Compound; Symmetry; Case; Functional; Result; measured
KCdP (potassium cadmium phosphide); P63/mmc; -; DFT (r2SCAN); "density 3.64 g/cm³; energy above competing phases -91 meV/atom; cohesive energy 2.25 eV/atom"; -
K2NiH4 (potassium nickel hydride); I4/mmm; -; DFT (r2SCAN); "density 1.94 g/cm³; energy above competing phases 6 meV/atom; cohesive energy 2.50 eV/atom"; -
Sc-Os-Pd compound Sc6OsPd2; P-62m; -; DFT-PBE; "density 6.03 g/cm³; energy above competing phases 32 meV/atom; cohesive energy 5.05 eV/atom; states at Fermi level 1.69 per eV per atom"; -
distorted perovskite CaHfS3; -; -; DFT (r2SCAN); "density 4.78 g/cm³; energy above competing phases 30 meV/atom; cohesive energy 5.50 eV/atom"; -
Ba-Pt-Be compound BaPt2Be2; I4/mmm; -; DFT-PBE; "density 9.24 g/cm³; cohesive energy 4.69 eV/atom; states at Fermi level 0.28 per eV per atom"; -
rutile F2Ni; -; -; DFT (r2SCAN); "density 4.84 g/cm³; cohesive energy 4.39 eV/atom"; density 4.7 g/cm³ (298 K), cohesive energy 4.26 eV per atom (heats of formation)
Sr-Ca-Ir compound Sr2CaIr3; P63/mmc; -; DFT (r2SCAN); "density 10.14 g/cm³; energy above competing phases 204 meV/atom; cohesive energy 4.71 eV/atom; states at Fermi level 0.57 per eV per atom"; -
Cs2LiSbS4; I-42m; -; r²SCAN+rVV10; "density 3.66 g/cm³; cohesive energy 3.32 eV/atom"; -
Ba4Zn4Pb3Sb4 (barium zinc lead antimonide); P-42m; -; DFT (r2SCAN); "density 6.37 g/cm³; energy above competing phases 174 meV/atom; cohesive energy 2.73 eV/atom; states at Fermi level 0.44 per eV per atom"; -
SrLaAu2Si2 (strontium lanthanum gold silicide); P-6m2; no spin; DFT (r2SCAN); "density 7.81 g/cm³; cohesive energy 4.48 eV/atom; states at Fermi level 0.41 per eV per atom"; -
half-Heusler HfNiSn; F-43m; +2.4% biaxial strain in the (001) plane; DFT-PBEsol; "density 10.40 g/cm³; mean distance to the nearest neighbour 2.644 Å; shortest distance from Ni to its first shell of neighbours 2.644 Å; longest distance from Ni to its first shell of neighbours 2.644 Å; strain normal to the (001) plane -1.317 %"; unstrained HfNiSn (AgAsMg type, F-43m): density 10.5 g/cm³ (powder, X-ray density)
Rh2O3; Cmc21; no spin; DFT (r2SCAN); "density 7.30 g/cm³; cohesive energy 4.59 eV/atom"; Rh2O3 (rhombohedral, R-3c): density 8.2 g/cm³
MnO6SrTe; P312; -; DFT (r2SCAN); "density 5.02 g/cm³; energy above competing phases -69 meV/atom; cohesive energy 4.75 eV/atom"; -
AsCs10F27Zr5; Cm; -; DFT (r2SCAN); "density 4.34 g/cm³; energy above competing phases 30 meV/atom; cohesive energy 4.94 eV/atom"; -
Nb4CoGe (niobium cobalt germanide); P4/mcc; -; DFT (r2SCAN); "density 8.53 g/cm³; energy above competing phases 34 meV/atom; cohesive energy 5.99 eV/atom; states at Fermi level 0.81 per eV per atom"; -
ZnGa2P4 (zinc gallium phosphide); Pna21; -; DFT (r2SCAN); "density 3.88 g/cm³; cohesive energy 3.34 eV/atom"; -